## Ga$_{2}$ZnNi$_{4}$La (R$\bar{3}$m)
r2SCAN meta-GGA results
E$_{hull}$: 59 meV per atom
cohesive energy: 4.10 eV per atom
Fermi-level density of states: 0.52 per eV per atom
bare linear specific-heat coefficient γ$_{b}$: 9.76 mJ/(mol K²)
ρ$_{calc}$: 8.05 g/cc

## Sn$_{4}$Co (Ccce)
PBEsol+DMFT results
linear specific heat coefficient γ: 7.770 mJ/(mol K²)

## Ta$_{3}$TiCa$_{4}$N$_{8}$ (R$\bar{3}$m)
r2SCAN meta-GGA results
E$_{hull}$: 21 meV per atom
cohesive energy: 6.20 eV per atom
Fermi-level density of states: 0.29 per eV per atom
bare linear specific-heat coefficient γ$_{b}$: 11.0 mJ/(mol K²)
ρ$_{calc}$: 7.52 g/cc
formation energy E$_{f}$ calculated with spin–orbit coupling (SOC): -1.498 eV per atom

## Sc4MgAg3 (Pmmm)
r2SCAN meta-GGA results
E$_{hull}$: 10 meV per atom
cohesive energy: 3.51 eV per atom
Fermi-level density of states: 0.79 per eV per atom
bare linear specific-heat coefficient γ$_{b}$: 14.80 mJ/(mol K²)
ρ$_{calc}$: 5.32 g/cc

## Ti$_{2}$TaHfN$_{2}$ (Pm)
PBEsol+DMFT results
linear specific heat coefficient γ: 7.752 mJ/(mol K²)

## BaY2PdO5 (P4/mbm)
r2SCAN meta-GGA results
S$_{vib}$(50 K): 15.3 J/(mol K)
S$_{vib}$(100 K): 60.3 J/(mol K)
S$_{vib}$(200 K): 149.4 J/(mol K)
S$_{vib}$(298 K): 218.7 J/(mol K)
S$_{vib}$(600 K): 359.1 J/(mol K)
S$_{vib}$(1000 K): 470.7 J/(mol K)

## NiMg$_{3}$Sr (Pm$\bar{3}$m)
r2SCAN meta-GGA results
E$_{hull}$: 82 meV per atom
cohesive energy: 2.36 eV per atom
Fermi-level density of states: 0.49 per eV per atom
bare linear specific-heat coefficient γ$_{b}$: 5.75 mJ/(mol K²)
ρ$_{calc}$: 2.95 g/cc

## BiSr (P6$_{3}$/mmc)
r2SCAN+rVV10 results
E$_{hull}$: 6 meV per atom
cohesive energy: 3.26 eV per atom
Fermi-level density of states: 0.28 per eV per atom
bare linear specific-heat coefficient γ$_{b}$: 1.32 mJ/(mol K²)
ρ$_{calc}$: 6.30 g/cc
formation energy E$_{f}$ calculated with spin–orbit coupling (SOC): -1.011 eV per atom

## Co5Ir (P4/mmm)
PBEsol+DMFT results
linear specific heat coefficient γ: 75.60 mJ/(mol K²)

## D022 Al$_{3}$V (I4/mmm)
PBEsol+DMFT results
linear specific heat coefficient γ: 3.156 mJ/(mol K²)

## SrHg2 (Imma)
r2SCAN meta-GGA results
E$_{hull}$: 0.0 meV per atom
cohesive energy: 1.47 eV per atom
Fermi-level density of states: 0.57 per eV per atom
bare linear specific-heat coefficient γ$_{b}$: 4.02 mJ/(mol K²)
ρ$_{calc}$: 9.48 g/cc
formation energy E$_{f}$ calculated with spin–orbit coupling (SOC): -0.622 eV per atom

## GaAu$_{2}$Cu$_{5}$ (I4/mmm)
r2SCAN meta-GGA results
E$_{hull}$: 23 meV per atom
cohesive energy: 3.70 eV per atom
Fermi-level density of states: 0.28 per eV per atom
bare linear specific-heat coefficient γ$_{b}$: 5.36 mJ/(mol K²)
ρ$_{calc}$: 12.15 g/cc
formation energy E$_{f}$ calculated with spin–orbit coupling (SOC): -0.064 eV per atom